With r²SCAN, we obtain for nickel monoaluminide (space group P2_13, cubic) a shear modulus of elasticity of 91.3 GPa, a Young's modulus of 232 GPa, a lateral contraction ratio ν of 0.27, a ρ_calc of 5.93 g/cm³, a bulk modulus −V(∂P/∂V) of 170 GPa and a universal anisotropy index A^U of 0.08. When NiAl (B2, Pm-3m) is measured, the shear modulus is 71.5 GPa (298 K), the Young's modulus is 206 GPa and the density is 5.96 g/cm³. When NiAl (CsCl type (B2), Pm-3m) is measured, the Poisson's ratio is 0.31. When NiAl (Pm-3m) is measured, the bulk modulus is 166 GPa.
Calculations on Ni5GeAs (space group P4/mmm, tetragonal) with GGA-PBEsol yield a ΔE_f of -0.3 eV/atom.
Calculations on C10H10ClCrNO3 (space group P-1, triclinic) with r2SCAN+rVV10 yield a m_h* at 7° from [011] of 8.1 m0 and a hole effective mass m_h* at 6° from [100] of 30 m0.
Calculations on SiPtO4 (space group I41md) with r²SCAN yield a conduction-band effective mass of 0.55 m0.
With HSE, we obtain for Pd_Y in amorphous Y–O (40 at.% Y and 60 at.% O) (remark: this method missed its lab check; a learned potential made the glass) a std. dev. over sites, vertical level vs. VBM, +1 → 0 of 0.52 eV, a std. dev. over sites, vertical level vs. VBM, 0 → -1 of 0.83 eV, a std. dev. over sites, vertical level vs. VBM, -1 → 0 of 0.36 eV, a std. dev. over sites, vertical level vs. VBM, -1 → -2 of 0.17 eV, a std. dev. over sites, vertical level vs. VBM, -2 → -1 of 0.31 eV and a std. dev. over sites, vertical level vs. VBM, -3 → -2 of 0.20 eV.
With r2SCAN and HSE06, we obtain for Al3Sn(BO3)4 (space group R32, rhombohedral) a frequency of the most intense IR-active phonon of 1260 1/cm, an intensity of the strongest IR band of 4952 km/mol, a combined IR intensity of all vibrational modes of 19509 km/mol and an ω_LO,max of 1422 1/cm.
Calculations on Ba6AgIn5 (space group Cmmm) with r²SCAN yield a ρλ figure of merit along the worst transport axis of 28.5 ×10⁻¹⁶ Ω m².
Calculations on wurtzite cadmium sulfide with HSE yield a ρ_calc of 4.695 g/cm³, a mean nearest-neighbor separation of 2.549 Å, a unit cell dimension a of 4.172 Å, a lattice parameter c of 6.780 Å and an average distance from S to its 4 nearest neighbors of 2.551 Å. Measurements on it find a density of 4.82 g/cm³ (hexagonal, 298 K) and a = 4.14, c = 6.72 Å (wurtzite, 298 K).